Computed values

compound & space group & system & method & remark & result \\
\hline
antifluorite dimagnesium carbide & - & Al substitutional on Mg & r2SCAN with HSE06 band edges & - & trap level E$_{t}$ − E$_{v}$ (+/0) 1.38 eV; trap depth E$_{c}$ − E$_{t}$ (+/0) 0.02 eV \\
Ti$_{3}$O$_{3}$N$_{2}$ & #8 & N self-interstitial & r2SCAN with HSE06 band edges & - & trap level E$_{t}$ − E$_{v}$ (0/-) 1.68 eV; trap depth E$_{c}$ − E$_{t}$ (0/-) 1.30 eV \\
monoclinic HfO2 & P21/c & Sr on Hf's site next to W on Hf's site & HSE06 & the host may rearrange around Sr_Hf–W_Hf(+2) & trap level E$_{t}$ − E$_{v}$ (2+/0) 0.79 eV; trap depth E$_{c}$ − E$_{t}$ (2+/0) 4.90 eV \\
Mg$_{3}$SeS$_{2}$ & #71 & vacancy on the Se sublattice & HSE06 & further charges may be stable & trap level E$_{t}$ − E$_{v}$ (2+/+) 1.86 eV; trap depth E$_{c}$ − E$_{t}$ (2+/+) 1.37 eV; trap level E$_{t}$ − E$_{v}$ (+/0) 2.24 eV; trap depth E$_{c}$ − E$_{t}$ (+/0) 0.98 eV \\
In$_{2}$Ti$_{2}$O$_{7}$ & #12 & vacancy on the In sublattice & r2SCAN with HSE06 band edges & - & trap level E$_{t}$ − E$_{v}$ (2-/3-) 1.86 eV; trap depth E$_{c}$ − E$_{t}$ (2-/3-) 3.00 eV \\
La$_{2}$ZnPdO$_{6}$ & #14 & vanadium substitutional on Zn & r2SCAN with HSE06 band edges & further charges may be stable & trap level E$_{t}$ − E$_{v}$ (3+/2+) 1.58 eV; trap depth E$_{c}$ − E$_{t}$ (3+/2+) 1.35 eV; trap level E$_{t}$ − E$_{v}$ (2+/+) 2.00 eV; trap depth E$_{c}$ − E$_{t}$ (2+/+) 0.94 eV \\
Dion–Jacobson layered perovskite CsBa$_{2}$Ta$_{3}$O$_{10}$ & - & La substitutional on Ba & HSE06 & - & trap level E$_{t}$ − E$_{v}$ (+/0) 3.38 eV; trap depth E$_{c}$ − E$_{t}$ (+/0) 0.00 eV \\
cubic indium oxide & - & complex formed by a C substitutional on O and interstitial H & r2SCAN & C_O–H_i(+7) may not be converged; the host may rearrange around C_O–H_i(+5); C_O–H_i(+5) may not be converged & trap level E$_{t}$ − E$_{v}$ (7+/5+) 0.16 eV \\
GaAl$_{4}$Sb$_{5}$ & #44 & Si substitutional on Ga & r2SCAN+rVV10 with HSE06 band edges & - & trap level E$_{t}$ − E$_{v}$ (+/-) 1.38 eV; trap depth E$_{c}$ − E$_{t}$ (+/-) 0.22 eV \\
Bi10Mo3O24 & C2 & Mo on Bi's site, site 4c at 0.24 0.48 0.81 & r2SCAN with HSE06 band edges & From another starting structure this defect rearranged the whole cell, so a lower form exists, its energies are upper limits, and its levels may be wrong & trap level E$_{t}$ − E$_{v}$ (-/2-) 3.43 eV; trap depth E$_{c}$ − E$_{t}$ (-/2-) 0.39 eV \\
tetragonal tungsten trioxide & #130 & vacancy on the O sublattice, Wyckoff site 4c, atomic coordinates 0.25, 0.25, 0.5 & HSE06 & further charges may be stable; The perfect crystal gains by a distortion that a defect or a carrier set off in the larger supercell, so it is probably unstable at 0 K, and these numbers are for the undistorted form & trap level E$_{t}$ − E$_{v}$ (2+/+) 2.24 eV; trap depth E$_{c}$ − E$_{t}$ (2+/+) 0.00 eV; trap level E$_{t}$ − E$_{v}$ (+/0) 2.24 eV; trap depth E$_{c}$ − E$_{t}$ (+/0) 0.00 eV \\
β-Ga2O3 & C2/m & Cl on O's site, site 4i at 0.16 0 0.61 & HSE06 & further charges may be stable & trap level E$_{t}$ − E$_{v}$ (+/0) 4.18 eV; trap depth E$_{c}$ − E$_{t}$ (+/0) 0.03 eV \\
C$_{22}$H$_{24}$N$_{4}$O$_{4}$Zn & #2 & vacancy on the H sublattice, atomic position 2i: 0.35, 0.5, 0.93 & DD-RSH-CAM & - & trap level E$_{t}$ − E$_{v}$ (+/0) 3.26 eV; trap depth E$_{c}$ − E$_{t}$ (+/0) 1.30 eV; trap level E$_{t}$ − E$_{v}$ (0/-) 3.66 eV; trap depth E$_{c}$ − E$_{t}$ (0/-) 0.90 eV \\
α-dibismuth trimolybdenum dodecaoxide & - & Bi self-interstitial & r2SCAN with HSE06 band edges & further charges may be stable & trap level E$_{t}$ − E$_{v}$ (3+/2+) 2.70 eV; trap depth E$_{c}$ − E$_{t}$ (3+/2+) 0.99 eV; trap level E$_{t}$ − E$_{v}$ (2+/+) 3.32 eV; trap depth E$_{c}$ − E$_{t}$ (2+/+) 0.36 eV \\
Ca$_{2}$LaNbO$_{6}$ & #146 & Mg substitutional on La & HSE06 & - & trap level E$_{t}$ − E$_{v}$ (+/-) 1.06 eV; trap depth E$_{c}$ − E$_{t}$ (+/-) 4.26 eV \\
zircon-type hafnium silicate & - & complex formed by a N substitutional on O and a P substitutional on Si & HSE06 & N_O–P_Si(-4) has rearranged away from the named sites; some electrons of N_O–P_Si(-4) may be the host's own & trap level E$_{t}$ − E$_{v}$ (2-/4-) 6.88 eV; trap depth E$_{c}$ − E$_{t}$ (2-/4-) 0.36 eV \\